When Ti2AlN (P63/mmc) (+2.25% shear strain between [0001] and [11-20]) is calculated with PBEsol+DMFT, the γel is 5.512 mJ/(mol K²). Measurements on unstrained Ti2AlN (MAX phase, P63/mmc) find a Sommerfeld coefficient of 5.92 mJ/(mol K²) (low-temperature heat capacity).